r2SCAN predicts that MnNi2 [Cmcm] has a magnetic moment of 4.97 μB per formula unit.
HISS predicts that trigonal ClLaNiO6 [P312] (remark: not the ground state) has a magnetic moment of 2.00 μB per formula unit.